DFT results

* Zr₃O₃N₂ (Cmcm), C(N): r2SCAN with HSE06 band edges (remark: further charges may be stable) zero-phonon line energy E_ZPL for capture of an electron by the defect with charge 0 2.70 eV, relaxation energy for electron capture in charge state 0 0.71 eV, avg. phonon energy (e⁻ capture at q = 0) 64 meV, Huang–Rhys factor S (lower bound, electron capture, q = 0) 11.1, luminescence peak if a centre of charge 0 captures an electron radiatively 1.99 eV
* LaScPd (P4/nmm): r2SCAN meta-GGA Im ε_inter at ħω = 3 eV 11, Im ε_inter at ħω = 5 eV 7.0
* MgCo2Sn4 (R-3m): r2SCAN meta-GGA N(EF) including spin-orbit coupling 0.49 per eV per atom
* K2ThSnS4 (P2/m), 119Sn Mössbauer spectrum: r2SCAN+rVV10 Sn IS vs. CaSnO₃ or SnO₂ 4.01 mm/s, Sn Mössbauer ΔEQ -0.22 mm/s, EFG Vzz (Sn) 2.63 ×10²¹ V/m², quadrupole asymmetry parameter for tin 0.30
* Mo₀.₉₅Pt₀.₀₅S₂ (R3m), random mixed crystal: r2SCAN+rVV10 formation energy -0.91 eV/atom
* monolayer PtS2 on In(101): r2SCAN+rVV10 work of separation without relaxation 0.566 J/m², interlayer spacing at the contact 2.827 Å, WF of the contact 3.902 eV, E_vac(with sheet) − E_vac(without sheet) 1.023 eV
* SnMo₂S₈ (C2/m): rev-vdW-DF2 electronic DOS in a window of about ±0.4 eV centered on the Fermi energy 0.451 states/eV per atom
* Ti4Ta2Nb2Mo (P-1): r2SCAN meta-GGA Im ε_inter at ħω = 0.5 eV 124, Im ε_inter at ħω = 0.75 eV 75, Im ε_inter at ħω = 1 eV 53, Im ε_inter at ħω = 1.25 eV 35, Im ε_inter at ħω = 1.5 eV 25, Im ε_inter at ħω = 2 eV 16
* Ta2NiAl (P4mm): r2SCAN meta-GGA (remark: metallic, and in good metals electrons carry most of the heat) K/G 3.01, longitudinal sound velocity vL 4.76 km s⁻¹, transverse sound velocity 2.28 km s⁻¹, vm 2.57 km s⁻¹, Debye temperature θD 309 K, minimum lattice thermal conductivity κ_min 0.85 W m-1 K-1
* Pa₂SBr₂ (R3̄m): r2SCAN+rVV10 magnitude of ms(Pa) with SOC 0.82 Bohr magnetons
* InGaZnO4 (P2/m), interstitial O next to interstitial O, an ordered alloy: HSE06 hybrid DFT (remark: O_i–O_i(-4) may not be converged; at or just beyond a band edge in HSE06) transition level ε(−2/−4) measured from the VBM 3.00 eV
* film of tetragonal MgF₂(110) on orthorhombic YCuS₂(100): r2SCAN+rVV10 work of separation per unit area 1.15 J/m², shortest film–substrate distance 2.32 Å, dipole potential step across the interface -0.0120 eV
* Hf₂TiIr₂In₃ (0 1 0) (Amm2), top layer TiIn, then In: r2SCAN meta-GGA E_vac − EF 4.14 eV
* MgCa₂Pt₂ (Immm): AM05 atomic volume 21.6 Å3/atom
* NaLuS₂ (R3̄m), Zr(Lu): r2SCAN with HSE06 band edges (remark: further charges may be stable) number of unpaired spins in charge state +1 0.00, number of unpaired spins in charge state 0 1
* Fm-3m Fe3Si(110) on Fd-3m La2Zr2O7(110): r2SCAN+rVV10 (remark: this method failed a lab check: work of separation) work of separation per unit area 0.89 J/m²
* Mg₂CdTeSe₂ (Cmc2₁): r2SCAN+rVV10 average frequency weighted by the Mg partial VDOS 243 1/cm, average frequency weighted by the Cd partial VDOS 96 1/cm, average frequency weighted by the Te partial VDOS 103 1/cm, average frequency weighted by the Se partial VDOS 136 1/cm
* Rh5Al2Si (Pbam): r2SCAN meta-GGA EFG Vzz (Al) 1.62 ×10²¹ V/m², quadrupole asymmetry parameter for aluminum 0.04, size of the Al NMR quadrupolar coupling CQ 5.75 MHz, highest Al NQR frequency 1.72 MHz, EFG Vzz (Si) 2.44 ×10²¹ V/m², quadrupole asymmetry parameter for silicon 0.63
* MnFe₄ (0 1 0) (Fmmm), t_film = 5.9 Å: SevenNet-0 (machine-learned potential) E_surf 1.60 J/m²
* Mn₄GeSe₈ (R3̄m): r2SCAN meta-GGA computed energy band gap 0.00 eV
* Ca2Pd3Sn (R-3m): r2SCAN meta-GGA reflectivity (450 nm) 51 %, reflectivity (550 nm) 65 %, reflectivity (633 nm) 68 %, reflectivity (650 nm) 68 %
* Sr₃Ir₇Zn₂ (R3̄m): r2SCAN meta-GGA nearest-neighbour bond length d(Ir–Zn) 2.59 Å, Ir–Ir nearest-neighbor distance 2.67 Å, nearest-neighbour bond length d(Sr–Ir) 3.11 Å, nearest-neighbour bond length d(Sr–Zn) 3.15 Å
* Ga₇Al₂ (P3̄1m): r2SCAN meta-GGA Im ε_inter at ħω = 0.5 eV 239, Im ε_inter at ħω = 0.75 eV 151, Im ε_inter at ħω = 1 eV 98, Im ε_inter at ħω = 1.25 eV 49, Im ε_inter at ħω = 1.5 eV 31, Im ε_inter at ħω = 2 eV 13
* SrAgAlSn₂ (I4̄m2): r2SCAN meta-GGA EFG Vzz (Al) -1.37 ×10²¹ V/m², quadrupole asymmetry parameter for aluminum 0.00, size of the Al NMR quadrupolar coupling CQ 4.85 MHz, highest Al NQR frequency 1.45 MHz, EFG Vzz (Sn) 10.9 ×10²¹ V/m², quadrupole asymmetry parameter for tin 0.89
* NaTeOF₅ (P1): HSE06 hybrid DFT computed minimum direct band gap 4.83 eV, computed band gap including spin-orbit coupling 4.83 eV
* NaCN₂H (1 0 2) (Pbcm): r2SCAN meta-GGA valence band maximum below the vacuum level 4.90 eV
* Ba2AlRuO6 (Fm-3m): r2SCAN meta-GGA electron effective mass mn* (density of states) 1.6 m₀, effective conduction band density of states (300 K) 5e+19 cm^-3, ΔE to next CB (same spin) 0.49 eV, valence-band hole effective mass 2.6 m₀, hole density-of-states effective mass 3.1 m₀, valence-band effective DOS at 300 K 1.4e+20 cm^-3
* YScMn₂Si₂ (P4mm): r2SCAN meta-GGA magnetic moment per atom 0.00 μB per atom
* Cs₂EuNb₆Br₁₈ (R3̄): r2SCAN+rVV10 elastic constant C15 -5.2 GPa
* HfZr₂TaN (P4/mmm): r2SCAN meta-GGA EFG Vzz (Hf) -29.8 ×10²¹ V/m², quadrupole asymmetry parameter for hafnium 0.00, size of the Hf NMR quadrupolar coupling CQ 2425 MHz, highest Hf NQR frequency 520 MHz, EFG Vzz (Zr) -10.5 ×10²¹ V/m², quadrupole asymmetry parameter for zirconium 0.02
* FePdPt₂ (R3m): r2SCAN meta-GGA lightness in the CIE L*a*b* color space 85, CIELAB red-green coordinate a* 0.00, colour coordinate b* 3, C* 3
* AgIn4Bi (C2/m): r2SCAN meta-GGA Im ε_inter at ħω = 3 eV 8.8, Im ε_inter at ħω = 5 eV 2.3